Compound, Symmetry, Method, Valence spin splitting [meV], Valence spin splitting coefficient α [eV Å], Conduction spin splitting [meV], Conduction spin splitting coefficient α [eV Å]
InSnSe3, P-31m, r2SCAN+SOC, 0.00, 0.00, 0.00, 0.00